tin monoxide (space group P21/c) was studied in r2SCAN+U+rVV10, where its conventional cell volume (8 atoms) equals 152.7 Å³.

BaCaZr2O6 (space group P4/mmm) was studied in rigid-ion Morse (force field), where its unit cell volume equals 143.9 Å³ and its number of formula units Z equals 1.